Calculated properties

1. cubic Mg4P6N12S (space group I-43m, #217), Li at the Mg position, growth conditions most conducive to defect formation: r2SCAN with HSE06 band edges (remark: further charges may be stable) energy of formation for net charge 0 with the electron chemical potential at the VBM 1.91 eV, energy of formation for net charge -1 with the electron chemical potential at the VBM 3.38 eV
2. 2H-tin disulfide, F at the S position, growth conditions most conducive to defect formation: r2SCAN+rVV10 with HSE06 band edges energy of formation for net charge +1 with the electron chemical potential at the VBM -1.04 eV, energy of formation for net charge -1 with the electron chemical potential at the VBM 3.26 eV
3. tetragonal Ge3O4 (space group P42/mbc, #135), C at the O position, Wyck. 8h, x/a = 0.1, y/b = 0.62, z/c = 0, allowed chemical potentials that minimize the defect's E_f: r2SCAN with HSE06 band edges (remark: further charges may be stable) energy of formation for net charge 0 with the electron chemical potential at the VBM 3.40 eV, energy of formation for net charge -1 with the electron chemical potential at the VBM 4.11 eV, energy of formation for net charge -2 with the electron chemical potential at the VBM 5.70 eV
4. smithsonite (ZnCO3) (space group R-3c), Eu on Zn's site, in the growth that favours it most: r2SCAN with HSE06 band edges energy of formation for net charge +1 with the electron chemical potential at the VBM -1.64 eV, energy of formation for net charge 0 with the electron chemical potential at the VBM 1.34 eV